First-principles data

[r2SCAN+rVV10] Tl3HBr4 in Pmn21: Tl 6s electron count per atom (filled states) = 1.9, VBM-referenced center of mass of the occupied Tl 6s partial DOS = -3.81 eV, Tl 6p electron count per atom (filled states) = 0.9, H 1s electron count per atom (filled states) = 0.6, VBM-referenced center of mass of the occupied H 1s partial DOS = -5.78 eV, Br 4p electron count per atom (filled states) = 5.3